[HSE06+D3] BiYSe3 (space group R3m): total magnetic moment per formula unit = 0.00 μB
[PBEsol] AuNiPd2 (space group P4/mmm) (remark: other calculations of this phase find no net moment): total magnetic moment per formula unit = 1.32 μB
[PBEsol] CuPtCo (space group P3m1) (remark: another spin order may be lower): total magnetic moment per formula unit = 1.93 μB
[PBEsol] Al3Cu3Co2 (space group P-6m2): total magnetic moment per formula unit = 0.00 μB
[PBE] α-LiAlO2 (space group R-3m): total magnetic moment per formula unit = 0.00 μB
[r2SCAN] RuK2O3 (space group Cmcm): total magnetic moment per formula unit = 0.00 μB
[optB88-vdW] YbKSiS4 (space group P21): total magnetic moment per formula unit = 0.96 μB
[r2SCAN+U] HfNi2BaO6 (space group Pm) (remark: the magnetic order is undecided): total magnetic moment per formula unit = 0.00 μB
[r2SCAN+rVV10] Ta2CrS6 (space group C2/m): total magnetic moment per formula unit = 0.00 μB
[r2SCAN] cobalt chromate (space group Cmcm) (remark: other calculations of this phase find no net moment): total magnetic moment per formula unit = 1.00 μB
[r2SCAN0] π-yttrium borate: total magnetic moment per formula unit = 0.00 μB
[r2SCAN] NiMnSc6 (space group Pmc21): total magnetic moment per formula unit = 0.00 μB